{"formula": "InB5P6", "sg": "R3", "xc": "r2SCAN", "minimum optical phonon frequency ω_min at the Γ point (imaginary modes negative) [cm⁻¹]": 132.0}
{"formula": "D019 Co3W", "case": "-1.5% biaxial strain in the (10-10) plane", "xc": "PBEsol", "minimum optical phonon frequency ω_min at the Γ point (imaginary modes negative) [cm⁻¹]": 108.8}